DFT results

PBEsol run on BaZnIn₃ (I4̄m2) finished: unit cell volume = 270.0 Å³, number of atoms in the cell = 10
r2SCAN+D4 run on Ga₂PAs (P2₁/m) finished: cell volume = 171.3 Å³, number of atoms in the cell = 8
r2SCAN+D3(BJ)-ATM run on Hf2NbSe2Te4 (P3m1) finished: cell volume V (Z = 1) = 250.1 Å³
PBEsol run on TiO₂-II finished: cell volume (Z = 4) = 121.9 Å³, volume per atom = 10.15 Å³
MACE-MPA-0 (machine-learned potential) run on Li₃V₂SbO₆ (C2/m) finished: unit-cell volume (24 atoms) = 255.9 Å³
r2SCAN+rVV10 run on AlICl₂ (C2/m) finished: cell volume (Z = 4) = 534.7 Å³
PBE run on austenite (Fe) (remark: not the ground state) finished: unit cell volume (4 atoms) = 42.20 Å³, volume per atom = 10.55 Å³
r2SCAN+rVV10 run on RbLiPbO₂ (C2/m) finished: unit cell volume = 382.2 Å³, number of formula units Z = 4
MACE-MPA-0 (machine-learned potential) run on A15 Nb3Sn (Pm-3n) finished: volume of the conventional unit cell (Z = 2) = 152.1 Å³, volume per atom = 19.02 Å³
PW91 run on Sn₅Si₃ (P3m1) finished: unit-cell volume (8 atoms) = 243.5 Å³
r2SCAN+rVV10 run on BaCu2Te2 (I4/mmm) finished: conventional cell volume (10 atoms) = 253.6 Å³
HSE06 run on FeSi-type PdGa finished: volume of the conventional unit cell (Z = 4) = 119.3 Å³, volume per atom = 14.91 Å³
PBE run on MnCo₂Pd (P4mm) finished: unit-cell volume = 51.53 Å³, number of atoms in the cell = 4
r2SCAN run on Ta₂Nb₂P₃S (P6̄m2) finished: cell volume = 126.2 Å³, number of formula units Z = 1
r2SCAN+rVV10 run on Y₂In₃PuTe₆ (C2/m) finished: conventional cell volume (24 atoms) = 807.1 Å³
r2SCAN+rVV10 run on ZrMo₂O₈ (C2/m) finished: unit cell volume (Z = 2) = 313.9 Å³